Computed values

- K4AuICl2 (#10): r²SCAN+rVV10 electron effective mass along the b axis 0.31 m_0, effective mass of electrons at an angle of 8° to the crystallographic a axis 0.77 m_0, electron effective mass at 8° from the normal to the ab plane 2.3 m_0
- NaCe2TaO6 (#14): r²SCAN+U electron eff. mass (20° off the (100) normal) 2.8 m_0, electron effective mass along the b axis 3.0 m_0, [10−1]-direction electron mass 26 m_0
- C6H15CdN9O3 (Cc): r²SCAN+rVV10 effective electron mass at 5° to the c direction 11 m_0, electron effective mass along the b axis 11 m_0, electron eff. mass (5° off the (100) normal) 14 m_0
- K2MgPuS4 (P2/m): r2SCAN effective mass of electrons along the crystallographic a axis 2.3 m_0, electron effective mass along the b axis 2.9 m_0
- MgAu2F8 (#12): r²SCAN+rVV10 electron effective mass along the b axis 0.65 m_0, effective mass of electrons at an angle of 2° to the crystallographic a axis 1.5 m_0, electron effective mass at 2° from the normal to the ab plane 27 m_0
- NaBiWTeO8 (#82): r2SCAN effective mass of conduction electrons within the a–b plane 1.9 m_0, electron mass parallel to the c-axis 13 m_0
- KZnAsCl6 (#149): r²SCAN+rVV10 effective mass of conduction electrons within the a–b plane 1.6 m_0, electron mass parallel to the c-axis 1.4 m_0
- KRhSeS (#160): r2SCAN effective mass of conduction electrons within the a–b plane 0.37 m_0, electron mass parallel to the c-axis 0.73 m_0
- Pu(PO4)F (#62): r2SCAN electron effective mass along the b axis 7.3 m_0, effective mass of electrons along the crystallographic a axis 8.0 m_0, electron mass parallel to the c-axis 22 m_0
- Tl2InSbCl6 (R3): r²SCAN+rVV10 effective mass of conduction electrons within the a–b plane 1.8 m_0, electron mass parallel to the c-axis 0.84 m_0
- RbNdF4 (Pnma): r2SCAN electron effective mass along the b axis 0.53 m_0, effective mass of electrons along the crystallographic a axis 0.64 m_0, electron mass parallel to the c-axis 0.88 m_0
- boron nitride (#42): r²SCAN+rVV10 electron mass parallel to the c-axis 0.22 m_0, electron effective mass along the b axis 0.73 m_0, effective mass of electrons along the crystallographic a axis 2.2 m_0
- GeOF2 (#52): r²SCAN+rVV10 electron effective mass along the b axis 0.58 m_0, effective mass of electrons along the crystallographic a axis 0.64 m_0, electron mass parallel to the c-axis 0.66 m_0
- Cu2Mg3(AsO4)3 (#15): r2SCAN electron effective mass along the b axis 24 m_0, effective mass of electrons at an angle of 6° to the crystallographic a axis 25 m_0
- Rb2PbSnO4 (#31): r2SCAN effective mass of electrons along the crystallographic a axis 0.47 m_0, electron mass parallel to the c-axis 1.0 m_0, electron effective mass along the b axis 1.4 m_0
- Rb3Eu(BO3)2 (#58): r2SCAN electron mass parallel to the c-axis 5.8 m_0, electron effective mass along the b axis 7.2 m_0, effective mass of electrons along the crystallographic a axis 12 m_0
- CsAuO2 (Cmcm): r2SCAN electron mass parallel to the c-axis 0.81 m_0, effective mass of electrons along the crystallographic a axis 6.1 m_0, electron effective mass along the b axis 29 m_0
- MgSc2MoO6 (P1): r²SCAN+U effective electron mass at 5° to the c direction 3.3 m_0, effective mass of electrons at an angle of 5° to the crystallographic a axis 6.8 m_0
- BaAgPuO5 (#15): r2SCAN [101]-direction electron mass 2.2 m_0, electron effective mass along a direction 2° from [10−1] 9.7 m_0
- C2H8Cl3MnN (#14): r²SCAN+rVV10 effective electron mass at 2° to the c direction 17 m_0
- LiNd4AgO8 (#65): r2SCAN effective mass of electrons along the crystallographic a axis 0.83 m_0, electron mass parallel to the c-axis 0.83 m_0
- CrSnAsO6 (#102): r²SCAN+U effective mass of conduction electrons within the a–b plane 0.38 m_0, electron mass parallel to the c-axis 0.37 m_0
- CuGa2AsSe2 (#119): r2SCAN effective mass of conduction electrons within the a–b plane 0.056 m_0, electron mass parallel to the c-axis 0.076 m_0
- Sr2BiFeO6 (#87): r²SCAN+U effective mass of conduction electrons within the a–b plane 0.62 m_0, electron mass parallel to the c-axis 0.45 m_0